DFT results

Q: What does r²SCAN give for La$_2$Rh$_2$Ag (Immm)?
A: The E$_{hull}$ is 40 meV atom⁻¹, the E$_{coh}$ is 4.94 eV atom⁻¹, the DOS at the Fermi level is 0.63 per eV per atom, the Sommerfeld constant without mass enhancement is 7.40 mJ/(mol K²) and the volumetric mass density is 8.75 g/cm3.

Q: What does r²SCAN give for VMoCr₂ (P4/mmm)?
A: The E$_{hull}$ is 124 meV atom⁻¹, the E$_{coh}$ is 4.26 eV atom⁻¹, the DOS at the Fermi level is 0.44 per eV per atom, the Sommerfeld constant without mass enhancement is 4.16 mJ/(mol K²) and the volumetric mass density is 7.87 g/cm3.

Q: What does PBEsol+DMFT give for HfMo$_3$N$_4$ (Pm$\bar{3}$m)?
A: The γ$_{el}$ is 17.328 mJ/(mol K²).

Task: estimate the r²SCAN result for Ir$_2$HfGa (P4/mmm).
Answer: E$_{hull}$ 63 meV atom⁻¹, E$_{coh}$ 6.68 eV atom⁻¹, DOS at the Fermi level 0.33 per eV per atom, Sommerfeld constant without mass enhancement 3.12 mJ/(mol K²), volumetric mass density 16.84 g/cm3 and energy of formation including the spin-orbit interaction -0.800 eV atom⁻¹

Q: What does r²SCAN give for aluminium selenite (Al2(SeO3)3) (P6$_3$/m)?
A: The C$_v$(50 K) is 34 J/(mol K), the C$_v$(100 K) is 95 J/(mol K), the C$_v$(200 K) is 190 J/(mol K), the C$_v$(298 K) is 246 J/(mol K), the C$_v$(600 K) is 314 J/(mol K) and the C$_v$(1000 K) is 336 J/(mol K).

Task: estimate the PBEsol+DMFT result for Co$_2$PdNi$_9$ (P4/mmm).
Answer: γ$_{el}$ 285.8 mJ/(mol K²)

Task: estimate the r²SCAN result for Mg$_4$Zn$_2$In$_5$ (P2/m).
Answer: E$_{hull}$ 33 meV atom⁻¹, E$_{coh}$ 2.07 eV atom⁻¹, DOS at the Fermi level 0.35 per eV per atom, Sommerfeld constant without mass enhancement 9.2 mJ/(mol K²) and volumetric mass density 5.61 g/cm3

Task: estimate the r²SCAN result for MgScCu$_2$ (Fm$\bar{3}$m).
Answer: mean coefficient of linear thermal expansion at room temperature 15.39 ×10⁻⁶ K⁻¹, Grüneisen parameter at room temperature 1.644, C$_p$(300 K) 97.52 J/(mol K) and standard entropy at 298.15 K 136.64 J/(mol K)

Measurements on ZrNi2Ga (Fm-3m) find a Sommerfeld coefficient of 17.32 mJ/(mol K²) (Heusler).
Q: What does PBEsol+DMFT give for Heusler ZrNi2Ga (Fm-3m)?
A: The γ$_{el}$ is 9.788 mJ/(mol K²).

Q: What does r²SCAN give for Gd$_3$YO$_6$ (R$\bar{3}$)?
A: The S$_{vib}$ at 50 K is 16 J/(mol K), the S$_{vib}$ at 100 K is 59 J/(mol K), the S$_{vib}$ at 200 K is 151 J/(mol K), the S$_{vib}$ at 298 K is 227 J/(mol K), the S$_{vib}$ at 600 K is 384 J/(mol K) and the S$_{vib}$ at 1000 K is 507 J/(mol K).

Task: estimate the r²SCAN+DMFT at 600 K with a fixed double counting result for Sr2NiGa (R3m).
Answer: relative DMFT spectral weight of the magnetic ions at the poorer gap edge (taken as 0 for no gap or a gap set by a wide band) 0.00 % and electronic heat capacity coefficient by DMFT 10.08 mJ/(mol K²)

Q: What does r²SCAN give for Ac$_2$(CN$_2$)S$_2$ (C2/m)?
A: The S$_{vib}$ at 50 K is 23.1 J/(mol K), the S$_{vib}$ at 100 K is 65.8 J/(mol K), the S$_{vib}$ at 200 K is 140.0 J/(mol K), the S$_{vib}$ at 298 K is 193.2 J/(mol K), the S$_{vib}$ at 600 K is 297.5 J/(mol K) and the S$_{vib}$ at 1000 K is 380.8 J/(mol K).

Q: What does r²SCAN give for Y4Sc5 (Fmmm)?
A: The E$_{hull}$ is 101 meV atom⁻¹, the E$_{coh}$ is 3.97 eV atom⁻¹, the DOS at the Fermi level is 1.28 per eV per atom, the Sommerfeld constant without mass enhancement is 27.18 mJ/(mol K²) and the volumetric mass density is 3.71 g/cm3.

Task: estimate the r²SCAN+rVV10 result for Nb$_5$Se$_8$ (C2/m).
Answer: E$_{hull}$ 36 meV atom⁻¹, E$_{coh}$ 5.28 eV atom⁻¹, DOS at the Fermi level 0.28 per eV per atom, Sommerfeld constant without mass enhancement 8.6 mJ/(mol K²) and volumetric mass density 6.73 g/cm3

Task: estimate the r²SCAN result for MnCo3 (I4/mmm).
Answer: E$_{hull}$ 7 meV atom⁻¹, E$_{coh}$ 4.46 eV atom⁻¹, DOS at the Fermi level 0.75 per eV per atom, Sommerfeld constant without mass enhancement 7.04 mJ/(mol K²) and volumetric mass density 8.36 g/cm3

Task: estimate the PBEsol+DMFT result for CrCo$_2$ (Cmcm).
Answer: γ$_{el}$ 10.650 mJ/(mol K²)

Task: estimate the r²SCAN+rVV10, harmonic, at constant volume result for Ag$_2$WSe$_4$ (I$\bar{4}$2m) (element: Ag).
Answer: harmonic heat capacity at 298 K by r2SCAN 165.9 J/(mol K)

Q: What does r²SCAN, harmonic give for BiCu$_3$O$_6$ (Cmmm)?
A: The r2SCAN vibrational entropy at 298 K is 214 J/(mol K), the highest zone-centre mode frequency from r²SCAN, neglecting LO–TO splitting is 628 cm-1, the frequency of the most unstable phonon mode from r2SCAN (negative, or 0 if all modes are stable) is 0 cm-1, the r2SCAN wavenumber of the lowest Γ-point optical phonon (negative when imaginary) is 85 cm-1, the r²SCAN mean phonon frequency is 320 cm-1 and the zero-point energy (r2SCAN) is 59.5 meV atom⁻¹.

Task: estimate the r²SCAN result for Ca$_2$Al$_3$ (Fdd2).
Answer: E$_{hull}$ 55 meV atom⁻¹, E$_{coh}$ 3.27 eV atom⁻¹, DOS at the Fermi level 0.46 per eV per atom, Sommerfeld constant without mass enhancement 5.45 mJ/(mol K²) and volumetric mass density 2.19 g/cm3

Task: estimate the r²SCAN result for strontium pernitride (SrN2) (I4/mmm).
Answer: specific heat capacity at room temperature 0.541 J/g·K and electronic heat capacity 0.3 J/(mol K)

Task: estimate the PBEsol+DMFT result for L10 CoPt (under biaxial strain of -2.25% in the (001) plane).
Answer: γ$_{el}$ 31.70 mJ/(mol K²)

Task: estimate the r²SCAN result for TiTa2C2 (C2/c).
Answer: E$_{hull}$ 121 meV atom⁻¹, E$_{coh}$ 7.90 eV atom⁻¹, DOS at the Fermi level 0.55 per eV per atom, Sommerfeld constant without mass enhancement 6.45 mJ/(mol K²), volumetric mass density 11.37 g/cm3 and energy of formation including the spin-orbit interaction -0.735 eV atom⁻¹

Task: estimate the r²SCAN+rVV10 result for Tl$_4$Ce$_3$MnS$_8$ (R$\bar{3}$m).
Answer: E$_{hull}$ 33 meV atom⁻¹, E$_{coh}$ 4.59 eV atom⁻¹, DOS at the Fermi level 0.86 per eV per atom, Sommerfeld constant without mass enhancement 32.5 mJ/(mol K²), volumetric mass density 6.11 g/cm3 and energy of formation including the spin-orbit interaction -1.393 eV atom⁻¹

Task: estimate the PBEsol+DMFT result for HfNi$_4$S$_4$ (I$\bar{4}$2m) (under biaxial strain of +1% in the (110) plane).
Answer: γ$_{el}$ 67.482 mJ/(mol K²)